Calculated properties

Within hybrid DFT (HSE06), triclinic Mg$_2$V$_2$O$_7$ is found to have an electronic permittivity of 3.55, a refractive index of 1.89, a birefringence of 0.128, a reflectance below the gap of 0.094 and an electronic polarisability of 14.6 Å³ per formula unit.

Within r²SCAN+rVV10 shifted to the HSE06 gap, La$_7$TcCl$_{12}$ (R$\bar{3}$) is found to have an electronic permittivity of 22.0, a direct absorption at 589 nm of 8.2 per μm and an efficiency of an ideal solar cell 0.5 μm thick by direct absorption of 1.1 %.

BaLaCuTe$_2$Se (Cmcm) was studied in hybrid DFT (HSE06), where its electronic permittivity equals 7.23, its refractive index equals 2.69, its birefringence equals 0.093, its reflectance below the gap equals 0.210 and its electronic polarisability equals 29.7 Å³ per formula unit.

YRhTe (F$\bar{4}$3m) was studied in DFT (r2SCAN), where its electronic permittivity equals 15.0, its ionic permittivity equals 4.03, its refractive index equals 3.87, its birefringence equals 0.000, its reflectance below the gap equals 0.347 and its electronic polarisability equals 13.5 Å³ per formula unit.

K2SnAs2S6 (P-3) was studied in hybrid DFT (HSE06), where its electronic permittivity equals 5.33, its refractive index equals 2.31, its birefringence equals 0.565, its reflectance below the gap equals 0.157 and its electronic polarisability equals 39.1 Å³ per formula unit.

Within hybrid DFT (HSE06), Ba$_2$MgHfS$_5$ (Cmc2$_1$) is found to have an electronic permittivity of 5.18, a refractive index of 2.28, a birefringence of 0.179, a reflectance below the gap of 0.152 and an electronic polarisability of 31.5 Å³ per formula unit.

Within hybrid DFT (HSE06), In$_2$(TeO$_3$)$_3$ (Pnma) is found to have an electronic permittivity of 4.21, a refractive index of 2.05, a birefringence of 0.119, a reflectance below the gap of 0.119 and an electronic polarisability of 25.3 Å³ per formula unit.

Within DFT (r2SCAN), CsReO4 (Pnma) is found to have an electronic permittivity of 2.61, an ionic permittivity of 3.43, a refractive index of 1.61, a birefringence of 0.009, a reflectance below the gap of 0.055 and an electronic polarisability of 10.3 Å³ per formula unit.

C$_{22}$H$_{22}$MnN$_8$O$_6$S$_2$ (P$\bar{1}$) was studied in hybrid DFT (HSE06), where its electronic permittivity equals 2.63, its refractive index equals 1.62, its birefringence equals 0.122, its reflectance below the gap equals 0.056 and its electronic polarisability equals 53.1 Å³ per formula unit.

Sc$_2$P$_3$N$_7$ (P$\bar{4}$2$_1$m) was studied in hybrid DFT (HSE06), where its electronic permittivity equals 5.11, its refractive index equals 2.26, its birefringence equals 0.056, its reflectance below the gap equals 0.150 and its electronic polarisability equals 17.2 Å³ per formula unit.

Within hybrid DFT (HSE06), RbH$_3$P$_2$O$_6$ (P$\bar{1}$) is found to have an electronic permittivity of 2.32, a refractive index of 1.52, a birefringence of 0.027, a reflectance below the gap of 0.043 and an electronic polarisability of 11.6 Å³ per formula unit.

Within hybrid DFT (HSE06), BaPtTeO$_6$ (P312) is found to have an electronic permittivity of 3.77, a refractive index of 1.94, a birefringence of 0.301, a reflectance below the gap of 0.103 and an electronic polarisability of 16.0 Å³ per formula unit.

Within hybrid DFT (HSE06), TmBi$_2$O$_4$Cl (P4/mmm) is found to have an electronic permittivity of 4.83, a refractive index of 2.20, a birefringence of 0.137, a reflectance below the gap of 0.140 and an electronic polarisability of 17.6 Å³ per formula unit.

Ho2Zn(SO4)2(TeO3)2 (P-1) was studied in DFT (r2SCAN), where its electronic permittivity equals 3.31, its ionic permittivity equals 5.92, its refractive index equals 1.82, its birefringence equals 0.104, its reflectance below the gap equals 0.084 and its electronic polarisability equals 29.3 Å³ per formula unit.

RuGe$_4$P$_4$ (P1) was studied in hybrid DFT (HSE06), where its electronic permittivity equals 13.8, its refractive index equals 3.72, its birefringence equals 0.126, its reflectance below the gap equals 0.332 and its electronic polarisability equals 31.6 Å³ per formula unit.

Within r²SCAN+U and HSE06, CaCrSi4O10 (P4/ncc) is found to have an electronic permittivity of 2.61, an ionic permittivity of 3.27, a refractive index of 1.61, a birefringence of 0.015, a reflectance below the gap of 0.055 and an electronic polarisability of 17.2 Å³ per formula unit.